First-principles data

amorphous Ni67Zr33 | r2SCAN (remark: a learned potential made the glass; some cells are partly ordered) | harmonic heat capacity at 500 K: 0.351 J/(g K) | harmonic heat capacity at 600 K: 0.354 J/(g K)
a-SiC1.275N0.225 (ρ = 2.881 g/cm³) | r2SCAN+rVV10 (remark: a learned potential made the glass) | harmonic heat capacity at 100 K: 0.150 J/(g K) | harmonic heat capacity at 150 K: 0.313 J/(g K) | harmonic heat capacity at 200 K: 0.472 J/(g K) | harmonic heat capacity at 250 K: 0.613 J/(g K) | harmonic heat capacity at room temperature: 0.733 J/(g K) | harmonic heat capacity at 400 K: 0.910 J/(g K)
a-Te-As (22 at.% As, balance Te) | r2SCAN+rVV10 (remark: a learned potential made the glass) | harmonic heat capacity at 100 K: 0.177 J/(g K) | harmonic heat capacity at 150 K: 0.196 J/(g K) | harmonic heat capacity at 200 K: 0.203 J/(g K) | harmonic heat capacity at 250 K: 0.207 J/(g K) | harmonic heat capacity at room temperature: 0.210 J/(g K) | harmonic heat capacity at 400 K: 0.212 J/(g K)
a-Si-Al-O (cation ratio Si:Al = 80:20) | r2SCAN+rVV10 (remark: a learned potential made the glass) | harmonic heat capacity at 500 K: 0.978 J/(g K) | harmonic heat capacity at 600 K: 1.04 J/(g K)